Calculated properties

- SrCrF6 (space group R-3m): r²SCAN largest spin moment on one atom 1.788 μB
- C7H10NO6P (space group P-1): r2SCAN+rVV10 shifted to the HSE06 gap refractive index at 589 nm (at 47° from b) 1.52, refractive index at 589 nm (at 45° from b) 1.80, refractive index at 589 nm (at 32° from c) 1.86
- gupeiite (Fe3Si): MS2 elastic constant C33 331 GPa, elastic constant C44 182 GPa, elastic constant C66 182 GPa [lab value: C44 = 135 GPa (single crystal, 293 K, ultrasonic)]
- CrRh (space group #123), (110)-oriented surface, t_film = 7.4 Å: r2SCAN+rVV10 net magnetic moment 1.7 μB per atom